Within BEEF-vdW, zinc-blende InP (F-43m) is found to have a cell volume of 214.0 Å³ and a number of atoms in the cell of 8.
dicopper antimonide (P4/nmm) was studied in DFT-r2SCAN, where its cell volume (Z = 2) equals 97.01 Å³.
PdBa2Sb2 (C2/m) was studied in r²SCAN+rVV10, where its cell volume (Z = 4) equals 669.6 Å³.
Within r²SCAN+D3(BJ)-ATM, PtK2S2 (Cmc21) is found to have a cell volume (20 atoms) of 487.8 Å³.
Ir2PtCoGe2Si6 (Pm) was studied in r²SCAN+SOC, where its cell volume (Z = 1) equals 182.3 Å³.
V2SnCaO8 (C2/m) was studied in DFT-r2SCAN, where its cell volume (24 atoms) equals 339.1 Å³.
Within DFT-PBEsol, Co6NbW (P-6m2) (remark: doubtful) is found to have a cell volume of 90.33 Å³ and a number of formula units Z of 1.
InKTe (Cmcm) was studied in DFT-PBEsol, where its cell volume equals 431.1 Å³ and its number of atoms in the cell equals 12.